Simulation summary

- ZnInScSe3 in Cmcm: rev-vdW-DF2 cell volume (24 atoms) 582.7 Å³, volume per atom 24.28 Å³
- Ir2Co in C2/m: PBEsol cell volume (12 atoms) 155.2 Å³, volume per atom 12.94 Å³
- Ni2Co3Si10 in C2/m: GFN1-xTB (tight binding) cell volume 421.6 Å³, number of formula units Z 2, volume per atom 14.05 Å³
- Ba3GeO5 in P-43m: r2SCAN+rVV10 cell volume (9 atoms) 170.5 Å³
- Fe5Cr3V in Imm2: MACE-MPA-0 (machine-learned potential) cell volume 213.6 Å³, number of atoms in the cell 18
- NiYSiN in P4/nmm: PBEsol cell volume (8 atoms) 106.4 Å³, volume per atom 13.30 Å³
- GaVC2 in P3m1: PBEsol cell volume 92.06 Å³, number of formula units Z 2
- CdTlNaS2 in C2/m: r2SCAN cell volume 521.8 Å³, number of atoms in the cell 20, volume per atom 26.09 Å³
- CoTa2 in I4/mcm: PBE cell volume 186.7 Å³, number of atoms in the cell 12, volume per atom 15.56 Å³
- Ti2BaK2N4 in I4_1/acd: PBEsol cell volume (144 atoms) 2472 Å³
- Ni2LaP2 in I4/mmm: optB88-vdW (remark: doubtful: it relaxed to a cell whose proportions differ from the given one's by over 8%) cell volume (Z = 2) 163.4 Å³
- PtBr2 in P21/c: r2SCAN+rVV10 cell volume 321.8 Å³, number of formula units Z 4
- MnCo5P in P4/mmm: r2SCAN (remark: doubtful) cell volume 80.33 Å³, number of atoms in the cell 7
- Ga3Cm(BO3)4 in R32: r2SCAN cell volume (hexagonal axes, 60 atoms) 585.6 Å³
- GeSi3C4 in P-4m2: r2SCAN cell volume 85.69 Å³, number of formula units Z 1
- GdSeI in Pmmn: r2SCAN+rVV10 cell volume 215.6 Å³, number of formula units Z 2